DFT results

According to rev-vdW-DF2, Ta5V (P4/mmm, no. 123) has a minimum optical phonon frequency ω_min at the Γ point (imaginary modes negative) of 52.20 cm⁻¹.

According to DFT (PBEsol), chalcopyrite CuGaSe2 (-0.8% [100] uniaxial strain) has a minimum optical phonon frequency ω_min at the Γ point (imaginary modes negative) of 63.09 cm⁻¹.

According to PET-MAD-S 1.6 (machine-learned potential), YTlSSe (P-6m2) (-3.6% uniaxial strain along [0001], other dimensions held) has a minimum optical phonon frequency ω_min at the Γ point (imaginary modes negative) of 37.61 cm⁻¹.

At the rVV10 level, PbSe (R-3m, no. 166) shows a minimum optical phonon frequency ω_min at the Γ point (imaginary modes negative) of 33.09 cm⁻¹.

According to HSE06 hybrid DFT, VSb2 (I4/mcm, no. 140) (fixed FeSb2 cell) has a minimum optical phonon frequency ω_min at the Γ point (imaginary modes negative) of 100.7 cm⁻¹.

At the DFT (PBEsol) level, CaAgSb (F-43m, no. 216) shows a minimum optical phonon frequency ω_min at the Γ point (imaginary modes negative) of 124.3 cm⁻¹.

According to optB88-vdW, Ca2SnS3 (P-3m1, no. 164) has a minimum optical phonon frequency ω_min at the Γ point (imaginary modes negative) of 68.39 cm⁻¹.

At the DFT (PBEsol) level, Cr3Si-type Nb3Rh (under biaxial strain of -2% in the (111) plane) shows a minimum optical phonon frequency ω_min at the Γ point (imaginary modes negative) of 105.8 cm⁻¹.